First-principles data

When tetragonal MgCuSn2P4 (space group I-4, no. 82) is calculated with r2SCAN meta-GGA, the occupied P 3p band center relative to the Fermi level is -2.56 eV.
We ran r2SCAN meta-GGA on TaV2InC2 (space group P63/mmc) and found that its occupied In 5p band center relative to the Fermi level is -3.56 eV, its per-atom electron population of the occupied C(2p) states is 3.3 and its occupied C 2p band center relative to the Fermi level is -4.75 eV.
We ran r2SCAN+rVV10 on trigonal In2As (space group P-3m1, no. 164) and found that its occupied As 4p band center relative to the Fermi level is -2.99 eV.
We ran r2SCAN meta-GGA on rhombohedral Hf2CTe (space group R3m, no. 160) and found that its occupied Te 5p band center relative to the Fermi level is -4.56 eV.
When Y4CTe2 (space group C2/m) is calculated with r2SCAN+rVV10, the occupied Te 5p band center relative to the Fermi level is -4.02 eV.
We ran r2SCAN meta-GGA on tetragonal AcFePH (space group P4/nmm, no. 129) and found that its occupied P 3p band center relative to the Fermi level is -3.81 eV, its per-atom electron population of the occupied H(1s) states is 1.1 and its occupied H 1s band center relative to the Fermi level is -4.32 eV.
We ran r2SCAN+rVV10 on orthorhombic MgInBi (space group Pnma, no. 62) and found that its occupied Bi 6p band center relative to the Fermi level is -2.93 eV.
We ran r2SCAN+rVV10 on Ca2Sn2As3 (space group C2/m) and found that its occupied As 4p band center relative to the Fermi level is -2.62 eV.